Calculated properties

At the HSEsol level, rhombohedral Sn8In32GeS31 (space group R3) shows a total magnetic moment of 0.00 μB per formula unit.
According to r2SCAN+rVV10, Sr2Sb2O7 (space group Imma) has a total spin moment of 0.00 μB/formula unit.
At the DFT (r2SCAN) level, cubic BiNb6Sb (space group Pm-3) shows a total magnetic moment per formula unit of 0.00 μB.
According to DFT (r2SCAN), monoclinic Nb5TiC6 (space group C2/m) has a total magnetic moment of 0.00 μB per formula unit.
According to DFT (r2SCAN), Y8Ag2In (space group C2/m) has a net magnetic moment of 0.96 μB per formula unit.
At the DFT (r2SCAN) level, rhombohedral AlRu4Si3 (space group R-3m) shows a total spin moment of 0.00 μB per formula unit.
At the r2SCAN+rVV10 level, orthorhombic MoCoTeO6 (space group P2_12_12) shows a total magnetic moment of 0.00 μB per formula unit.
According to DFT (r2SCAN), Rb3GdO3 (space group Cmcm) has a total magnetic moment of 0.00 μB per formula unit.
At the r2SCAN+rVV10 level, monoclinic C8H12Cu2O8P2 (space group P2_1/c) shows a total spin moment per formula unit of 0.50 μB.
At the DFT (r2SCAN) level, UCuSn (space group P63/mmc) shows a net magnetisation per formula unit of 0.00 μB.
At the DFT (r2SCAN) level, monoclinic HfLiRbO3 (space group C2/c) shows a net magnetic moment of 0.00 μB/formula unit.
According to DFT (PBE), cubic VZr (space group Pm-3m) (remark: other calculations of this phase find no net moment) has a net magnetic moment of 2.22 μB per formula unit.
According to DFT (r2SCAN), V2W5Cr (space group Pbam) has a net magnetisation per formula unit of 0.00 μB.
At the DFT (LDA) level, tetragonal NiMnAl2 (space group P4/mmm) shows a magnetic moment of 2.27 μB per formula unit.
At the r2SCAN+rVV10 level, hexagonal Lu2RbCsO4 (space group P-6m2) shows a net moment of 0.00 μB/formula unit.
At the DFT (r2SCAN) level, antiperovskite PdFe3N shows a magnetic moment per formula unit of 8.78 μB.
According to DFT (r2SCAN), monoclinic Sn4CaTe5 (space group C2/m) has a net magnetisation per formula unit of 0.00 μB.
According to DFT (r2SCAN), hexagonal Hf3ScN4 (space group P6_3/mmc) has a magnetic moment per formula unit of 0.00 μB.
At the DFT (r2SCAN) level, tetragonal Zr4YN5 (space group I4/m) shows a magnetic moment of 0.00 μB per formula unit.
At the DFT (r2SCAN) level, tetragonal Ni3SiH (space group P4/mbm) shows a total magnetic moment of 0.00 μB per formula unit.
At the DFT (r2SCAN) level, CuAu-ordered AlInAs2 shows a total spin moment of 0.00 μB per formula unit.
At the DFT (PBE) level, LiV2B6 (space group P6/mmm) shows a net moment per formula unit of 0.00 μB.
According to hybrid DFT (HSE06), trigonal ZnCa4O5 (space group P3m1) has a total spin moment per formula unit of 0.00 μB.
At the DFT (r2SCAN) level, tetragonal Cd2Si3Se4S4 (space group P-4) shows a net magnetic moment of 0.00 μB/formula unit.